formula	space group	system	method	remark	result	lab value
As$_{4}$CdGeIn$_{2}$(101)	#121	half a plane of Cd termination above As, from the bulk band edges	HSE06	-	surface electron affinity χ 4.51 eV	-
Ba$_{2}$S$_{3}$Sr(10$\bar{1}$0)	#164	15.2 Å film	HSE06	-	surface electron affinity χ 2.08 eV	-
I$_{10}$OsY$_{6}$(001)	#2	I termination above I and I, from the bulk band edges	r2SCAN+rVV10	-	surface electron affinity χ 3.93 eV	-
RuSbTe(010)	#4	Sb termination above Ru, from the bulk band edges	r2SCAN	-	surface electron affinity χ 4.12 eV	-
ordered Sr$_{0.5}$Ca$_{0.5}$Te(10$\bar{1}$7)	#166	half a plane of Ca termination above Te, from the bulk band edges	r2SCAN+rVV10	-	surface electron affinity χ 2.57 eV	-
NiO$_{5}$Ti$_{2}$(001)	#63	NiO termination above O, from the bulk band edges	r2SCAN+U	-	surface electron affinity χ 2.93 eV	-
Al$_{2}$Bi$_{4}$Sr$_{3}$(100)	#15	Al termination above Bi, from the bulk band edges	HSE06	-	surface electron affinity χ 3.29 eV	-
thallium zinc phosphate(101)	#4	O termination above Tl$_{2}$O, from the bulk band edges	HSE06	-	surface electron affinity χ 1.89 eV	-
F$_{2}$INaO$_{2}$(110)	#63	half a plane of Na termination above F, from the bulk band edges	HSE06	-	surface electron affinity χ 1.99 eV	-
Cu4CdZnSn2S8	P-42m	(102) surface, ending in half a plane of S over Cu2ZnSnS2, from the bulk band edges	HSE06	-	surface electron affinity χ 4.78 eV	-
ordered ZnTe$_{0.5}$S$_{0.5}$(11$\bar{3}$)	#8	Zn$_{2}$TeS termination above Zn$_{2}$TeS, from the bulk band edges	r2SCAN	-	surface electron affinity χ 3.82 eV	-
Ag$_{2}$AsCuS$_{4}$(001)	#82	Cu (out of AgCu) termination above 2 S, from the bulk band edges	r2SCAN	-	surface electron affinity χ 4.77 eV	-
Ba$_{2}$Hf$_{3}$O$_{8}$(110)	#12	5.7 Å film	AM05	-	surface electron affinity χ 0.99 eV	-
olivine ferric orthophosphate(010)	#62	O termination above FePO$_{2}$, from the bulk band edges	HSE06	-	surface electron affinity χ 5.71 eV	-
SnCl2	C2/m	sheet, 2 layers	TASK	-	surface electron affinity χ 2.79 eV	-
GeSi3	P-4m2	(001) surface, ending in Ge over Si, from the bulk band edges	HSE06	-	surface electron affinity χ 4.18 eV	-
ordered Hg$_{0.5}$Cd$_{0.5}$S(100)	#33	HgCdS$_{2}$ termination above HgCdS$_{2}$, from the bulk band edges	HSE06	-	surface electron affinity χ 5.03 eV	-
pyrite-type ruthenium diselenide(111)	-	3 Se termination above Se, from the bulk band edges	r2SCAN	-	surface electron affinity χ 5.56 eV	-
Ga3AlO6	R-3	(01-12) surface, ending in 2 O over GaAl, 2 O and 2 Ga, from the bulk band edges	r2SCAN	-	surface electron affinity χ 4.17 eV	-
CdCu$_{2}$S$_{3}$SiTe(111)	#8	S termination above Si, from the bulk band edges	HSE06	-	surface electron affinity χ 3.89 eV	-
diarsenic tritelluride	-	sheet	PBEsol	-	electron affinity χ 4.25 eV	-
Ba$_{3}$Bi$_{3}$Sc(001)	#14	Ba termination above Bi, from the bulk band edges	r2SCAN+rVV10	-	surface electron affinity χ 1.91 eV	-
Ag2GaAlSe4	I-4	(101) surface, ending in Ag over Se, Ag, Se and Ga, from the bulk band edges	HSE06	-	surface electron affinity χ 4.02 eV	-
TaON	C2/m	(110) surface, ending in O over N, from the bulk band edges	r2SCAN	-	surface electron affinity χ 4.16 eV	-
monoclinic AlNbO4	C2/m	(100) surface, ending in O over Nb, from the bulk band edges	HSE06	-	surface electron affinity χ 6.14 eV	-
B$_{2}$CuO$_{16}$S$_{4}$(100)	#2	O termination above O, from the bulk band edges	HSE06	-	surface electron affinity χ 5.94 eV	-
Ag2ZnSiO4	I-4	(100) surface, ending in O over O and Ag2ZnSi, from the bulk band edges	HSE06	-	surface electron affinity χ 5.42 eV	-
ordered inverse spinel dizinc stannate(001)	#91	half a plane of Zn termination above ZnSnO$_{4}$, from the bulk band edges	r2SCAN	-	surface electron affinity χ 4.48 eV	Zn2SnO4 (Fd-3m): surface electron affinity 4.1 eV
AuIn$_{5}$Te$_{8}$(001)	#5	InTe$_{2}$ termination above Te, from the bulk band edges	HSE06	-	surface electron affinity χ 4.26 eV	-
Ca$_{2}$O$_{2}$S$_{2}$Sn(111)	#12	O termination above S, from the bulk band edges	HSE06	-	surface electron affinity χ 2.41 eV	-
AsCsPb(010)	#160	19.6 Å film	r2SCAN	-	surface electron affinity χ 2.29 eV	-
Ca$_{3}$FN$_{3}$Si(001)	#15	CaF termination above N, from the bulk band edges	HSE06	The ionisation energy lies outside the usual range, so it may be wrong	surface electron affinity χ -1.79 eV	-